Computed values

[DFT-r2SCAN] LaRu2As2 in I4/mmm, no. 139, dilute V impurity (remark: it replaces Ru; with a chemical potential of 0.0 eV for the replaced atom): impurity solution energy relative to its pure element = 0.20 eV
[DFT-r2SCAN] tetragonal diiron boride in I4/mcm, no. 140, dilute Co impurity (remark: it replaces Fe; with a chemical potential of -0.19 eV for the replaced atom): impurity solution energy relative to its pure element = -0.14 eV
[DFT-r2SCAN] C40 TaSi2 in P6222, dilute Zr solute (remark: it replaces Ta; with a chemical potential of -1.38 eV for the replaced atom): impurity solution energy relative to its pure element = -1.46 eV
[DFT-r2SCAN] Co7NiSi16 in Fm-3m, no. 225, dilute boron replacing silicon (remark: with a chemical potential of -0.25 eV for the replaced atom): impurity solution energy relative to its pure element = 1.74 eV
[DFT-r2SCAN] Ti2CN in P4/mmm, no. 123, dilute oxygen replacing nitrogen (remark: with a chemical potential of -2.87 eV for the replaced atom): impurity solution energy relative to its pure element = -4.78 eV
[DFT-r2SCAN] MoRu3 in P-6m2, no. 187, dilute Si impurity (remark: it replaces Mo; with a chemical potential of 0.0 eV for the replaced atom): impurity solution energy relative to its pure element = -1.12 eV
[DFT-r2SCAN] ZrCuSiAs in P4/nmm, no. 129, dilute Ga impurity (remark: it replaces Si; with a chemical potential of 0.0 eV for the replaced atom): impurity solution energy relative to its pure element = 0.18 eV
[DFT-r2SCAN] IrPdB in Fdd2, no. 43, dilute Al impurity (remark: it replaces Pd; with a chemical potential of -0.4 eV for the replaced atom): impurity solution energy relative to its pure element = -1.77 eV
[DFT-r2SCAN] hafnium in P6/mmm, no. 191, dilute Cu impurity (remark: it replaces Hf): impurity solution energy relative to its pure element = 0.41 eV, volume change = -8.1 Å³ per solute atom
[DFT-r2SCAN] perovskite Ti3AlC, dilute Fe impurity (remark: it replaces Al; with a chemical potential of -0.95 eV for the replaced atom): impurity solution energy relative to its pure element = 0.37 eV
[DFT-r2SCAN] Ru2B3 in P63/mmc, dilute Al solute (remark: it replaces B; with a chemical potential of -0.36 eV for the replaced atom): impurity solution energy relative to its pure element = 1.20 eV
[DFT-r2SCAN] TaW in Fd-3m, dilute Mo solute (remark: it replaces Ta; with a chemical potential of -0.03 eV for the replaced atom): impurity solution energy relative to its pure element = -0.31 eV
[DFT-r2SCAN] B20 CoSi in P213, dilute Ca solute (remark: it replaces Si; with a chemical potential of -0.96 eV for the replaced atom): impurity solution energy relative to its pure element = 3.14 eV
[DFT-r2SCAN] Zr3Te in I-4, dilute Cu solute (remark: it replaces Te; with a chemical potential of -2.31 eV for the replaced atom): impurity solution energy relative to its pure element = -0.29 eV
[DFT-r2SCAN] L12 trinickel silicide, dilute P impurity (remark: it replaces Si; with a chemical potential of -1.75 eV for the replaced atom): impurity solution energy relative to its pure element = -1.08 eV
[DFT-r2SCAN] GdFeO3-type SRO, dilute Rh impurity (remark: it replaces Ru; with a chemical potential of -1.27 eV for the replaced atom): impurity solution energy relative to its pure element = -0.54 eV
[DFT-r2SCAN] Ti2AlC MAX phase in P63/mmc, dilute Nb solute (remark: it replaces Ti; with a chemical potential of -0.66 eV for the replaced atom): impurity solution energy relative to its pure element = -0.37 eV
[DFT-r2SCAN] ScGe2 in Cmcm, dilute Ga solute (remark: it replaces Ge; with a chemical potential of 0.0 eV for the replaced atom): impurity solution energy relative to its pure element = 0.02 eV
[DFT-r2SCAN] khatyrkite (copper dialuminide), dilute Ag impurity (remark: it replaces Cu; with a chemical potential of -0.48 eV for the replaced atom): impurity solution energy relative to its pure element = 0.52 eV
[DFT-r2SCAN] Ni3Sn4 in C2/m, no. 12, dilute Mn impurity (remark: it replaces Ni; with a chemical potential of -0.42 eV for the replaced atom): impurity solution energy relative to its pure element = 0.07 eV
[DFT-r2SCAN] C54 TiSi2 in Fddd, dilute Sb solute (remark: it replaces Si; with a chemical potential of 0.0 eV for the replaced atom): impurity solution energy relative to its pure element = 1.10 eV
[DFT-r2SCAN] Y3Rh2Si3 in Cmcm, no. 63, dilute Sb impurity (remark: it replaces Si; with a chemical potential of -1.31 eV for the replaced atom): impurity solution energy relative to its pure element = -1.72 eV
[DFT-r2SCAN] Y3NiIr2In3 in P-62m, no. 189, dilute Mn impurity (remark: it replaces In; with a chemical potential of -0.73 eV for the replaced atom): impurity solution energy relative to its pure element = 0.00 eV
[DFT-r2SCAN] Pt2Sn3 in P63/mmc, no. 194, dilute In impurity (remark: it replaces Sn; with a chemical potential of -0.13 eV for the replaced atom): impurity solution energy relative to its pure element = -0.44 eV